DFT results

When F vacancy in Rb2PdF6 [Fm-3m] (in the growth that favours it most) is calculated with r2SCAN with HSE06 band edges, the formation energy with Fermi level at valence band top (charge 0) is 0.71 eV and the formation energy with Fermi level at valence band top (charge -1) is 5.04 eV.
We ran r2SCAN+U on AgCu₇F₁₂ [No. 148] and found that its volume is 11.7 Å³ per atom.
When FePtSe [No. 164] (in the unit cell of FeNiSe) is calculated with r2SCAN+D3(BJ), the net moment is 1.04 μB per atom.
When Tl₃GdP₂S₈ [No. 4] is calculated with r2SCAN+rVV10, the Curie Weiss temperature is 0.30 K.
When CsCl-type RuGa is calculated with r²SCAN, the bulk modulus is 228 GPa.
When the Ca₂SnTe₃ (112̄0) surface [No. 164] (d_slab = 13.4 Å) is calculated with r2SCAN+SOC, the surface electron affinity is 3.05 eV.
We ran r²SCAN on Cu₃MgCr₈Se₁₆ [No. 160] and found that its log moment slope with log volume is 0.56 and its hydrostatic bulk modulus is 77.3 GPa.
When ordered Ta₀.₅Nb₀.₅Pd₂ [No. 65] ((001) biaxial strain, ε = -2%) is calculated with MACE-MPA-0 (machine-learned potential), the energy relative to the unstrained cell is 19.47 meV/atom and the mean in-plane stress, positive in tension is -10.02 GPa.
We ran r2SCAN+D4 on apatite Ca₅(PO₄)₃F and found that its isotropic shear modulus is 45.1 GPa, its isotropic Young's modulus is 117 GPa, its isotropic Poisson's ratio is 0.300, its elastic constant C11 is 157 GPa, its elastic constant C12 is 51.7 GPa and its elastic constant C13 is 67.9 GPa. Measurements on it find a shear modulus of 46.6 GPa (fluorapatite), a Young's modulus of 120 GPa (apatite, powder, natural mineral, isotropic compact, extrapolated from high pressure to full density, ultrasonic wave propagation), a Poisson's ratio of 0.27 (fluorapatite), a C11 of 143.4 GPa (fluorapatite, single crystal, 298 K), a C12 of 46 GPa (fluorapatite, 298 K) and a C13 of 56 GPa (fluorapatite, 298 K).
We ran HSE06 on a random alloy of Ni₀.₅Zn₀.₅TiO₃ [No. 148] and found that its computed band gap is 4.36 eV.
When a Pnma Sr₂Ge(100)/R3̄m B(011̄2) heterostructure is calculated with r2SCAN+rVV10 with HSE06 band edges, the valence offset (film less substrate) is 0.08 eV and the conduction offset (film less substrate) is -1.19 eV.
When ErTiSb [I4/mmm] is calculated with r²SCAN, the mean energy of a set of vacancies is 2.00 eV.
When IrF₃ [No. 227] is calculated with r²SCAN, the mean Bader charge (Ir) is 1.77 e and the mean Bader charge (F) is -0.59 e.
When Ag₂PdCl₅ [No. 63] is calculated with r2SCAN+rVV10, the nearest neighbours (Pd–Cl) is 2.31 Å and the nearest neighbours (Ag–Cl) is 2.61 Å.
We ran r2SCAN shifted to the HSE06 gap on ZrTiPd₂Sn₂ [No. 6] and found that its computed onset above band gap is 0.66 eV, its onset of direct absorption at 10 per μm is 1.52 eV, its direct absorption at 589 nm is 71 per μm and its efficiency of an ideal solar cell 0.5 μm thick by direct absorption is 13.4 %.
When Sc₂InO [No. 194] is calculated with r²SCAN, the energy of formation is -1.82 eV per atom.